Simulation summary

[r2SCAN + spin-orbit coupling] PrBa₂SbO₆ (R3̄, no. 148), mobile electrons: thermopower at 600 K for a doping level of 1e+18 cm⁻³ = -612 uV/K, thermopower at 600 K for a doping level of 1e+19 cm⁻³ = -414 uV/K, thermopower at 600 K for a doping level of 1e+20 cm⁻³ = -223 uV/K, thermopower at 600 K for a doping level of 1e+21 cm⁻³ = -75 uV/K
[HSE06 + spin-orbit coupling] CsAlH4 (Pnma), holes (remark: The holes are so heavy that they may hop rather than move in bands, which the calculation assumes): thermopower at 600 K for a doping level of 1e+18 cm⁻³ = 826 uV/K, thermopower at 600 K for a doping level of 1e+19 cm⁻³ = 628 uV/K, thermopower at 600 K for a doping level of 1e+20 cm⁻³ = 429 uV/K, thermopower at 600 K for a doping level of 1e+21 cm⁻³ = 230 uV/K
[r2SCAN + spin-orbit coupling] GaAgGeSe₄ (I4̄, no. 82), mobile electrons: thermopower at 600 K for a doping level of 1e+18 cm⁻³ = -384 uV/K, thermopower at 600 K for a doping level of 1e+19 cm⁻³ = -201 uV/K, thermopower at 600 K for a doping level of 1e+20 cm⁻³ = -107 uV/K, thermopower at 600 K for a doping level of 1e+21 cm⁻³ = -82 uV/K
[HSE06 + spin-orbit coupling] Zr2N2Se (P63/mmc), electrons: thermopower at 600 K for a doping level of 1e+18 cm⁻³ = -532 uV/K, thermopower at 600 K for a doping level of 1e+19 cm⁻³ = -335 uV/K, thermopower at 600 K for a doping level of 1e+20 cm⁻³ = -152 uV/K, thermopower at 600 K for a doping level of 1e+21 cm⁻³ = -46 uV/K
[r2SCAN + spin-orbit coupling] ScIn3S6 (R3), holes: thermopower at 600 K for a doping level of 1e+18 cm⁻³ = 751 uV/K, thermopower at 600 K for a doping level of 1e+19 cm⁻³ = 553 uV/K, thermopower at 600 K for a doping level of 1e+20 cm⁻³ = 356 uV/K, thermopower at 600 K for a doping level of 1e+21 cm⁻³ = 173 uV/K
[r2SCAN + spin-orbit coupling] CaGeSe₂ (Pm, no. 6), p-type conduction (remark: The undoped crystal's own electrons and holes change the coefficient by 10 μV/K or more up to 10¹⁸ per cm³ at 900 K, and the second set's often at heavier doping and lower temperature too. Those values hang on the gap, and on giving electrons and holes the same relaxation time. r2SCAN usually makes a gap too narrow. HSE06 gives these bands a gap of 1.05 eV): thermopower at 600 K for a doping level of 1e+18 cm⁻³ = 529 uV/K, thermopower at 600 K for a doping level of 1e+19 cm⁻³ = 339 uV/K, thermopower at 600 K for a doping level of 1e+20 cm⁻³ = 184 uV/K, thermopower at 600 K for a doping level of 1e+21 cm⁻³ = 72 uV/K
[HSE06 + spin-orbit coupling] Ag₃SbSe₂S₂ (C2, no. 5), mobile electrons: thermopower at 600 K for a doping level of 1e+18 cm⁻³ = -385 uV/K, thermopower at 600 K for a doping level of 1e+19 cm⁻³ = -198 uV/K, thermopower at 600 K for a doping level of 1e+20 cm⁻³ = -69 uV/K
[HSE06 + spin-orbit coupling] CdC₇H₂O₆·3H₂O (P1, no. 1), mobile electrons (remark: The electrons are so heavy that they may hop rather than move in bands, which the calculation assumes): thermopower at 600 K for a doping level of 1e+18 cm⁻³ = -771 uV/K, thermopower at 600 K for a doping level of 1e+19 cm⁻³ = -573 uV/K, thermopower at 600 K for a doping level of 1e+20 cm⁻³ = -375 uV/K, thermopower at 600 K for a doping level of 1e+21 cm⁻³ = -175 uV/K
[HSE] dysprosium arsenide (DyAs) (Fm3̄m, no. 225), mobile electrons: thermopower at 600 K for a doping level of 1e+18 cm⁻³ = -10 uV/K, thermopower at 600 K for a doping level of 1e+19 cm⁻³ = -11 uV/K, thermopower at 600 K for a doping level of 1e+20 cm⁻³ = -13 uV/K, thermopower at 600 K for a doping level of 1e+21 cm⁻³ = -25 uV/K
[HSE06 + spin-orbit coupling] ZnAlON (Pca21), holes: thermopower at 600 K for a doping level of 1e+18 cm⁻³ = 754 uV/K, thermopower at 600 K for a doping level of 1e+19 cm⁻³ = 555 uV/K, thermopower at 600 K for a doping level of 1e+20 cm⁻³ = 357 uV/K, thermopower at 600 K for a doping level of 1e+21 cm⁻³ = 162 uV/K
[r2SCAN + spin-orbit coupling] Ba2Bi2O5 (P21/c), electrons: thermopower at 600 K for a doping level of 1e+18 cm⁻³ = -528 uV/K, thermopower at 600 K for a doping level of 1e+19 cm⁻³ = -332 uV/K, thermopower at 600 K for a doping level of 1e+20 cm⁻³ = -152 uV/K, thermopower at 600 K for a doping level of 1e+21 cm⁻³ = -39 uV/K
[r2SCAN + spin-orbit coupling] PtBa₂O₃ (Immm, no. 71), mobile electrons (remark: The undoped crystal's own electrons and holes change the coefficient by 10 μV/K or more up to 10¹⁹ per cm³ at 600 K and up to 10²⁰ at 900 K, and the second set's often at heavier doping and lower temperature too. Those values hang on the gap, and on giving electrons and holes the same relaxation time. r2SCAN usually makes a gap too narrow. HSE06 gives these bands a gap of 1.71 eV): thermopower at 600 K for a doping level of 1e+18 cm⁻³ = -314 uV/K, thermopower at 600 K for a doping level of 1e+19 cm⁻³ = -390 uV/K, thermopower at 600 K for a doping level of 1e+20 cm⁻³ = -271 uV/K, thermopower at 600 K for a doping level of 1e+21 cm⁻³ = -89 uV/K
[r2SCAN + spin-orbit coupling] CuBiCaS₃ (P2₁/m, no. 11), p-type conduction (remark: The undoped crystal's own electrons and holes change the coefficient by 10 μV/K or more up to 10¹⁹ per cm³ at 600 K and up to 10²⁰ at 900 K, and the second set's often at heavier doping and lower temperature too. Those values, of which some even have their sign reversed, hang on the gap, and on giving electrons and holes the same relaxation time. r2SCAN usually makes a gap too narrow. HSE06 gives these bands a gap of 1.22 eV): thermopower at 600 K for a doping level of 1e+18 cm⁻³ = 147 uV/K, thermopower at 600 K for a doping level of 1e+19 cm⁻³ = 460 uV/K, thermopower at 600 K for a doping level of 1e+20 cm⁻³ = 278 uV/K, thermopower at 600 K for a doping level of 1e+21 cm⁻³ = 61 uV/K
[HSE06 + spin-orbit coupling] Sn₂CdBeAs₄ (I4̄2m, no. 121), p-type conduction: thermopower at 600 K for a doping level of 1e+18 cm⁻³ = 540 uV/K, thermopower at 600 K for a doping level of 1e+19 cm⁻³ = 359 uV/K, thermopower at 600 K for a doping level of 1e+20 cm⁻³ = 191 uV/K, thermopower at 600 K for a doping level of 1e+21 cm⁻³ = 76 uV/K
[r2SCAN + spin-orbit coupling] magnesium germanium phosphide (MgGeP₂) (I4̄2d, no. 122), p-type conduction: thermopower at 600 K for a doping level of 1e+18 cm⁻³ = 607 uV/K, thermopower at 600 K for a doping level of 1e+19 cm⁻³ = 413 uV/K, thermopower at 600 K for a doping level of 1e+20 cm⁻³ = 243 uV/K, thermopower at 600 K for a doping level of 1e+21 cm⁻³ = 115 uV/K
[HSE06 + spin-orbit coupling] CsHgBr3 (P3121), electrons: thermopower at 600 K for a doping level of 1e+18 cm⁻³ = -482 uV/K, thermopower at 600 K for a doping level of 1e+19 cm⁻³ = -286 uV/K, thermopower at 600 K for a doping level of 1e+20 cm⁻³ = -116 uV/K